Calculations on tetragonal TaNi4Al5 [No. 123] (+1% (001) biaxial strain) with PBEsol yield a D(E) averaged from about 0.2 eV below to about 0.2 eV above EF of 0.404 states/eV per atom, an E(ε) − E(0) of 1.209 meV atom⁻¹ and an avg. in-plane stress (+ = tension) of 1.937 GPa.

With OFR2, we obtain for HfNb2Si2C5 [R3m] a D(E) averaged from about 0.2 eV below to about 0.2 eV above EF of 0.365 states/eV per atom.

Calculations on tetragonal NbIr2Ga [No. 139] with LAK yield a D(E) averaged from about 0.2 eV below to about 0.2 eV above EF of 0.205 states/eV per atom and an average Fermi velocity of 4.748 10⁵ m/s.

Calculations on rhombohedral In3GaBP5 [No. 160] with PBEsol yield a D(E) averaged from about 0.2 eV below to about 0.2 eV above EF of 0.033 states/eV per atom.

Calculations on trigonal BaSm2O3 [No. 164] (lattice fixed to that of BaLa2O3) with r²SCAN yield a D(E) averaged from about 0.2 eV below to about 0.2 eV above EF of 1.034 states/eV per atom, a spin polarization ratio near the Fermi energy of 84.73 % and a maximum site-projected spin moment of 5.433 μB.

Calculations on rhombohedral ZrV3C4 [No. 166] with PBEsol yield a D(E) averaged from about 0.2 eV below to about 0.2 eV above EF of 0.479 states/eV per atom, a G_VRH of 200.4 GPa, a Young's modulus (Voigt–Reuss–Hill average) of 490.6 GPa, a single-crystal elastic constant C11 of 543.3 GPa, a single-crystal elastic constant C12 of 144.7 GPa and a single-crystal elastic constant C13 of 190.7 GPa.

With r²SCAN, we obtain for Pt4Si3Ge [R3m] (remark: doubtful) a D(E) averaged from about 0.2 eV below to about 0.2 eV above EF of 0.161 states/eV per atom.

Calculations on tetragonal Mn7Ni [No. 139] with r²SCAN (remark: not the ground state; doubtful) yield a D(E) averaged from about 0.2 eV below to about 0.2 eV above EF of 1.248 states/eV per atom.

With HSE06, we obtain for Zr2Nb4C3 [P-3m1] (on the lattice of Ti2Nb4C3) a D(E) averaged from about 0.2 eV below to about 0.2 eV above EF of 0.514 states/eV per atom.

Calculations on IrNiCu [I4mm] (at 2.5 GPa) with LDA yield a D(E) averaged from about 0.2 eV below to about 0.2 eV above EF of 1.220 states/eV per atom and an average Fermi velocity of 2.764 10⁵ m/s.

Calculations on trigonal Co2Zn2Ge [No. 164] with optB88-vdW yield a D(E) averaged from about 0.2 eV below to about 0.2 eV above EF of 0.659 states/eV per atom.

Calculations on MnGa2 [P4/mmm] with SCAN yield a D(E) averaged from about 0.2 eV below to about 0.2 eV above EF of 0.347 states/eV per atom, an average Fermi velocity of 6.357 10⁵ m/s, a spin polarization ratio near the Fermi energy of 5.89 % and a maximum site-projected spin moment of 2.260 μB.

Calculations on tetragonal HfTiZnCu [No. 99] with LDA yield a D(E) averaged from about 0.2 eV below to about 0.2 eV above EF of 0.419 states/eV per atom and an average Fermi velocity of 4.461 10⁵ m/s.

Calculations on cubic ZrPtCuAl [No. 216] with MGGAC yield a D(E) averaged from about 0.2 eV below to about 0.2 eV above EF of 0.329 states/eV per atom and an average Fermi velocity of 3.822 10⁵ m/s.

Calculations on the (11-20) surface plane of hexagonal Ba3SnN [No. 194] (7.6 Å slab) with HSE06 yield a D(E) averaged from about 0.2 eV below to about 0.2 eV above EF of 0.876 states/eV per atom.

With r²SCAN+SOC, we obtain for the (100) surface plane of tetragonal W3Si4 [No. 139] (7.9 Å slab) a D(E) averaged from about 0.2 eV below to about 0.2 eV above EF of 0.489 states/eV per atom.